Simulation summary

With Stillinger-Weber (force field), we obtain for CdHgTe2 (R3m) a unit cell volume (hexagonal axes, 12 atoms) of 406.1 Å³.
Calculations on Au3Pb (Pm-3m, no. 221) with GGA-PBEsol yield a cell volume V (Z = 1) of 77.99 Å³ and a volume per atom of 19.50 Å³.
With PET-OMat-S (machine-learned potential), we obtain for IrCu (Pmmn, no. 59) a unit cell volume (Z = 2) of 53.84 Å³.
Calculations on 10H-carborundum (P3m1, no. 156) with PBE+D3(BJ) yield a cell volume V of 205.5 Å³ and a number of formula units Z of 10.
With r²SCAN, we obtain for hcp Pb (P63/mmc) a conventional cell volume (2 atoms) of 61.88 Å³ and a volume per atom of 30.94 Å³.
Calculations on Rb2HOCl (P21/m, no. 11) with optPBE-vdW yield a cell volume (Z = 2) of 246.1 Å³.
Calculations on AgPdCl4 (P-1) with r2SCAN+rVV10 yield a cell volume V of 277.3 Å³ and a number of atoms in the cell of 12.
With SCAN+rVV10, we obtain for DySH (P-6m2, no. 187) a volume of the conventional unit cell (Z = 1) of 44.40 Å³.